DFT results

non-crystalline In$_{0.83}$Si$_{0.1}$W$_{0.07}$O$_{1.655}$
functional: r2SCAN+rVV10
remark: a learned potential made the glass
mean Born effective charge (BEC) on indium atoms: 3.30 e
mean Born effective charge (BEC) on oxygen atoms: -2.11 e
mean Born effective charge (BEC) on silicon atoms: 3.28 e
mean Born effective charge (BEC) on tungsten atoms: 6.05 e

non-crystalline In$_{0.57}$Hf$_{0.24}$Zn$_{0.12}$Ga$_{0.07}$O$_{1.56}$
functional: r2SCAN+rVV10
remark: a learned potential made the glass
mean Born effective charge (BEC) on gallium atoms: 3.01 e
mean Born effective charge (BEC) on hafnium atoms: 4.87 e
mean Born effective charge (BEC) on indium atoms: 3.32 e
mean Born effective charge (BEC) on oxygen atoms: -2.27 e
mean Born effective charge (BEC) on zinc atoms: 2.20 e

non-crystalline Zn$_{0.59}$Si$_{0.21}$W$_{0.2}$O$_{1.61}$
functional: r2SCAN+rVV10
remark: a learned potential made the glass
mean Born effective charge (BEC) on oxygen atoms: -1.86 e
mean Born effective charge (BEC) on silicon atoms: 3.33 e
mean Born effective charge (BEC) on tungsten atoms: 4.84 e
mean Born effective charge (BEC) on zinc atoms: 2.23 e

non-crystalline Al$_{0.53}$Si$_{0.29}$B$_{0.18}$O$_{1.645}$
functional: r2SCAN+rVV10
remark: a learned potential made the glass
mean Born effective charge (BEC) on aluminum atoms: 2.74 e
mean Born effective charge (BEC) on boron atoms: 2.23 e
mean Born effective charge (BEC) on oxygen atoms: -1.68 e
mean Born effective charge (BEC) on silicon atoms: 3.15 e